DFT results

- InS (indium monosulfide) (Fm3̄m, cubic): r2SCAN+D3(BJ) cell volume 176.1 Å³, number of atoms in the cell 8